DFT results

r2SCAN predicts that HfNiB2 (hafnium nickel boride) in Cmcm has a V/N of 10 Å3/atom. r2SCAN predicts that NiTi2NbN5 in C2/m has a V/N of 10 Å3/atom. r²SCAN+rVV10 gives Mg3O2(SeO3) in P2_1/c a V/N of 10 Å3/atom. r2SCAN gives BaPdAl2O5 in Cmcm a V/N of 14 Å3/atom.